Computed values

formula	symmetry	theory	result
Ti2FeCoIr2In2	P-4m2	r2SCAN meta-GGA	shortest Co–In bond length 2.70 Å; shortest Ir–In bond length 2.70 Å; shortest Ti–Fe bond length 2.70 Å; shortest Ti–Ir bond length 2.70 Å
permingeatite (Cu3SbSe4)	-	r2SCAN meta-GGA	shortest Cu–Se bond length 2.40 Å; shortest Sb–Se bond length 2.61 Å
Mo2Cr4Zn3C3	C2/c	r2SCAN meta-GGA	shortest Cr–C bond length 1.96 Å; shortest Mo–C bond length 2.10 Å; first-neighbor distance r(Zn–Zn) 2.58 Å
EuIn2Sn	P4/mmm	r2SCAN meta-GGA	shortest Eu–Sn bond length 3.29 Å; first-neighbor distance r(In–In) 3.29 Å
NaSeO2Br	P2_1/m	r2SCAN meta-GGA	shortest Se–O bond length 1.63 Å; shortest Na–O bond length 2.44 Å; shortest Na–Br bond length 2.86 Å
AuAlS2	C2	r2SCAN meta-GGA	shortest Al–S bond length 2.27 Å; shortest Au–S bond length 2.31 Å
Y4NiCu3	Pm	r2SCAN meta-GGA	first-neighbor distance r(Cu–Cu) 2.59 Å; shortest Ni–Cu bond length 2.62 Å; shortest Y–Cu bond length 2.80 Å; shortest Y–Ni bond length 2.81 Å
Sc3MoC3	Cmcm	r2SCAN meta-GGA	shortest Mo–C bond length 1.91 Å; shortest Sc–C bond length 2.28 Å
CaLaPd	I4mm	r2SCAN meta-GGA	shortest La–Pd bond length 3.05 Å; shortest Ca–Pd bond length 3.15 Å
Fr3AuSe2	R-3c	r²SCAN+rVV10	shortest Au–Se bond length 2.43 Å; shortest Fr–Se bond length 3.65 Å
SrYBi2	R-3m	r²SCAN+rVV10	shortest Y–Bi bond length 3.16 Å; shortest Sr–Bi bond length 3.38 Å
Ca2ZrPt7P3	I-4m2	r2SCAN meta-GGA	shortest Pt–P bond length 2.29 Å; first-neighbor distance r(Pt–Pt) 2.85 Å; shortest Zr–Pt bond length 2.85 Å; shortest Ca–P bond length 3.02 Å
ScCu2Zn9	P6/mmm	r2SCAN meta-GGA	shortest Cu–Zn bond length 2.41 Å; first-neighbor distance r(Sc–Sc) 2.85 Å
Hf3Rh4Ge2Si2	Immm	r2SCAN meta-GGA	shortest Rh–Si bond length 2.42 Å; shortest Rh–Ge bond length 2.43 Å; shortest Hf–Si bond length 2.82 Å; shortest Hf–Ge bond length 2.83 Å
RbRuCl6	Cccm	r²SCAN+rVV10	shortest Ru–Cl bond length 2.30 Å; shortest Rb–Cl bond length 3.35 Å
Ba2AgS2I2	I4/mmm	r²SCAN+rVV10	shortest Ag–S bond length 2.46 Å; shortest Ba–S bond length 3.22 Å; shortest Ag–I bond length 3.37 Å